DFT (r2SCAN) gives tetragonal CrGeTaN₄ (No. 91) a hardening of the highest Raman-active phonon for 1% linear compression of 35.9 cm-1.
r2SCAN+rVV10 predicts that tetragonal TcGa₂Sn (No. 136) has a hardening of the highest Raman-active phonon for 1% linear compression of 18.5 cm-1.